HSE06 hybrid DFT run on rhombohedral lead zirconium oxide in R3m finished: volume of the unit cell (hexagonal axes) = 219.9 Å³, number of atoms in the cell = 15, volume per atom = 14.66 Å³
r²SCAN+rVV10 run on andalusite (Al2SiO5) finished: volume of the unit cell (32 atoms) = 339.8 Å³, volume per atom = 10.62 Å³
GGA-PBE run on Cd3HgS4 in Pm finished: volume of the unit cell = 210.7 Å³, number of atoms in the cell = 8
GGA-PBEsol run on Au4AgCuAl2 in R-3m finished: volume of the unit cell (hexagonal axes, 24 atoms) = 374.6 Å³
HSE06 hybrid DFT run on orthorhombic NiTa in Pnma finished: volume of the unit cell = 114.5 Å³, number of atoms in the cell = 8, volume per atom = 14.31 Å³
MS0 run on CaRhCl6 in R-3m finished: volume of the unit cell (hexagonal axes, Z = 3) = 750.1 Å³
GGA-PBEsol run on monoclinic Ba2Si3O8 (dibarium trisilicate) in C2/m finished: volume of the unit cell = 350.8 Å³, number of atoms in the cell = 26
GGA-PBEsol run on tetragonal ReLi4O4 in I4/m finished: volume of the unit cell (18 atoms) = 174.9 Å³
HSEsol run on trigonal Ta7ZrC4 in P3m1 finished: volume of the unit cell (Z = 1) = 166.2 Å³, volume per atom = 13.85 Å³
PET-OMAD-S (machine-learned potential) run on monoclinic GaAlIn2P2As2 in P2 finished: volume of the unit cell = 192.1 Å³, number of atoms in the cell = 8, volume per atom = 24.02 Å³
r2SCAN meta-GGA run on orthorhombic BeO (beryllia) in Pbca finished: volume of the unit cell (Z = 8) = 113.8 Å³
GGA-PBEsol run on hexagonal SnCu3 in P63/mmc finished: volume of the unit cell (Z = 2) = 110.7 Å³, volume per atom = 13.83 Å³